{"formula": "MoSi2(001)/NbAs(001)", "xc": "r2SCAN+rVV10", "minimum interfacial distance [Å]": 2.40}
{"formula": "MoSi2(101)/AlNbO4(001)", "xc": "r2SCAN+rVV10", "minimum interfacial distance [Å]": 1.76, "interface dipole potential [eV]": 1.34}
{"formula": "PrMg2(111)/Cu2O(111)", "xc": "r2SCAN+rVV10", "minimum interfacial distance [Å]": 2.26, "interface dipole potential [eV]": -0.864}
{"formula": "Cmcm Y3Ge4(001) on Pmc21 AlInN2(010) [wurtzite (10-10)]", "xc": "r2SCAN+rVV10", "minimum interfacial distance [Å]": 2.16, "interface dipole potential [eV]": 0.0128}